## CsGaAl2I8 (R-3)
r²SCAN+rVV10 results
energy above the ground-state hull: 5 meV atom⁻¹
atomization energy per atom: 2.80 eV/atom
ρ: 4.23 g/cm^3
formation energy with SOC: -0.877 eV/atom